Calculated properties

Rh-In-Ga compound Rh3InGa2 (P4/mmm)
functional: r²SCAN
optical dielectric constant (real part, 633 nm): 1.9
absorptive part ε_2 of the complex permittivity for 633 nm light: 16

Sc-Co-In compound Sc4Co3In (P4/mmm)
functional: r²SCAN
optical dielectric constant (real part, 633 nm): 6.7
absorptive part ε_2 of the complex permittivity for 633 nm light: 15

W-Pt compound WPt2 (I4/mmm)
functional: r²SCAN
optical dielectric constant (real part, 633 nm): -13
absorptive part ε_2 of the complex permittivity for 633 nm light: 25

Y4SbTe3 (Pm-3m)
functional: r2SCAN+rVV10
optical dielectric constant (real part, 633 nm): 2.3
absorptive part ε_2 of the complex permittivity for 633 nm light: 3.5